Calculated properties

Sc₅Sb₄As [No. 139] by r2SCAN => ρ × λ (worst axis) 63.1 ×10⁻¹⁶ Ω m²
Ti₃Ir₂Ga [No. 123] by r2SCAN => ρ × λ (worst axis) 47.4 ×10⁻¹⁶ Ω m²
Y₃RhZn₈ [No. 160] by r2SCAN => ρ × λ (worst axis) 53.8 ×10⁻¹⁶ Ω m²
Ti₂Fe₃Ge [No. 194] by r2SCAN => ρ × λ (worst axis) 30.3 ×10⁻¹⁶ Ω m², transport spin polarization 34 %
V5RuGa2 [P-4m2] by r2SCAN => ρ × λ (worst axis) 19.9 ×10⁻¹⁶ Ω m², transport spin polarization -15 %
BaNi3Zn2 [P6/mmm] by r2SCAN => ρ × λ (worst axis) 26.3 ×10⁻¹⁶ Ω m²
Ti₅B₂Bi [No. 140] by r2SCAN => ρ × λ (worst axis) 23.7 ×10⁻¹⁶ Ω m², transport spin polarization 30 %
Ca₂Mg₃Pd₄ [No. 64] by r2SCAN => ρ × λ (worst axis) 27.4 ×10⁻¹⁶ Ω m²
Y₂RhCu [No. 11] by r2SCAN => ρ × λ (worst axis) 22.9 ×10⁻¹⁶ Ω m²
La₆NiIn₂ [No. 189] by r2SCAN => ρ × λ (worst axis) 68.1 ×10⁻¹⁶ Ω m², transport spin polarization 9 %
Pt₂Cu₃Au [No. 123] by r2SCAN => ρ × λ (worst axis) 11.6 ×10⁻¹⁶ Ω m²
Y₃RhIn₂Al₃ [No. 189] by r2SCAN => ρ × λ (worst axis) 28.2 ×10⁻¹⁶ Ω m²
La2Pd6B [P-3m1] by r2SCAN => ρ × λ (worst axis) 31.7 ×10⁻¹⁶ Ω m²
LaPt₂CuGa₂ [No. 65] by r2SCAN => ρ × λ (worst axis) 18.7 ×10⁻¹⁶ Ω m²
CaNiCuAs₂ [No. 119] by r2SCAN => ρ × λ (worst axis) 18.3 ×10⁻¹⁶ Ω m²
Ba₂Pd [No. 186] by r2SCAN+rVV10 => ρ × λ (worst axis) 51.3 ×10⁻¹⁶ Ω m²
Au8In2Al [Immm] by r2SCAN => ρ × λ (worst axis) 16.0 ×10⁻¹⁶ Ω m²
Nb2W3Mo2 [R-3m] by r2SCAN => ρ × λ (worst axis) 10.0 ×10⁻¹⁶ Ω m²
Zr3Ir2Zn [P4/mmm] by r2SCAN => ρ × λ (worst axis) 22.5 ×10⁻¹⁶ Ω m²
Sr9Bi3N2 [P-3m1] by r2SCAN+rVV10 => ρ × λ (worst axis) 64.8 ×10⁻¹⁶ Ω m²
La₆MgCu₂ [No. 71] by r2SCAN => ρ × λ (worst axis) 32.7 ×10⁻¹⁶ Ω m²
Ru₃PdAl₄ [No. 47] by r2SCAN => ρ × λ (worst axis) 15.8 ×10⁻¹⁶ Ω m²
Ag₄Au₄Bi [No. 139] by r2SCAN => ρ × λ (worst axis) 14.3 ×10⁻¹⁶ Ω m²
LaY₂Se₄ [No. 63] by r2SCAN+rVV10 => ρ × λ (worst axis) 109 ×10⁻¹⁶ Ω m²